Calculated properties

We ran r2SCAN meta-GGA on FeRhV2 (space group No. 123) (remark: metallic, and in good metals electrons carry most of the heat) and found that its Pugh ratio (K/G) is 2.03, its speed of longitudinal sound waves is 5.77 km s⁻¹, its transverse wave speed cT is 3.15 km s⁻¹, its Debye-averaged speed of sound is 3.51 km s⁻¹, its Debye characteristic temperature is 442 K and its glass limit of κ_lat is 1.2 W/m·K.
When Al3La9N2 (space group No. 164) is calculated with r2SCAN meta-GGA (remark: metallic, and in good metals electrons carry most of the heat), the Pugh ratio (K/G) is 1.54, the speed of longitudinal sound waves is 3.96 km s⁻¹, the transverse wave speed cT is 2.34 km s⁻¹, the Debye-averaged speed of sound is 2.59 km s⁻¹, the Debye characteristic temperature is 254 K and the glass limit of κ_lat is 0.52 W/m·K.
We ran r2SCAN meta-GGA on Ba5Ge2Sb (space group No. 140) and found that its Pugh ratio (K/G) is 1.59, its speed of longitudinal sound waves is 3.19 km s⁻¹, its transverse wave speed cT is 1.86 km s⁻¹, its Debye-averaged speed of sound is 2.07 km s⁻¹, its Debye characteristic temperature is 181 K and its glass limit of κ_lat is 0.33 W/m·K.
We ran r2SCAN meta-GGA on BaSr5Zn4 (space group No. 123) (remark: metallic, and in good metals electrons carry most of the heat) and found that its Pugh ratio (K/G) is 1.42, its speed of longitudinal sound waves is 3.16 km s⁻¹, its transverse wave speed cT is 1.90 km s⁻¹, its Debye-averaged speed of sound is 2.10 km s⁻¹, its Debye characteristic temperature is 192 K and its glass limit of κ_lat is 0.36 W/m·K.